{"formula": "SnSTe", "sg": "Cm, No. 8", "xc": "r2SCAN+rVV10", "volume per atom [A^3/atom]": 29.5}
{"formula": "Mg2LuSbO6", "sg": "R3, No. 146", "xc": "HSE06", "volume per atom [A^3/atom]": 11.5}
{"formula": "Lu2Cr2C3", "sg": "C2/m, No. 12", "case": "-1.6% biaxial strain in the (100) plane", "xc": "r²SCAN", "volume per atom [A^3/atom]": 12.5}
{"formula": "Y3NS3", "sg": "P21/c, No. 14", "xc": "r²SCAN", "volume per atom [A^3/atom]": 22.3}